Calculated properties

r2SCAN run on Rh3In3Ga [R-3m] finished: energy above the ground-state hull = 83 meV/atom, E_coh per atom = 4.23 eV/atom, D(EF) = 0.56 per eV per atom, γ_bare = 9.31 mJ/(mol K²), crystal density = 9.73 g/cm³
r2SCAN run on Ca2CuAg [Amm2] finished: energy above the ground-state hull = 20 meV/atom, E_coh per atom = 2.92 eV/atom, D(EF) = 0.56 per eV per atom, γ_bare = 5.28 mJ/(mol K²), crystal density = 4.13 g/cm³
r2SCAN run on LaMg8Ni4 [I4/mmm] finished: energy above the ground-state hull = 72 meV/atom, E_coh per atom = 2.86 eV/atom, D(EF) = 0.63 per eV per atom, γ_bare = 19.4 mJ/(mol K²), crystal density = 4.05 g/cm³
r2SCAN run on BaSr2In4 [Immm] finished: energy above the ground-state hull = 38 meV/atom, E_coh per atom = 2.74 eV/atom, D(EF) = 0.49 per eV per atom, γ_bare = 8.05 mJ/(mol K²), crystal density = 5.24 g/cm³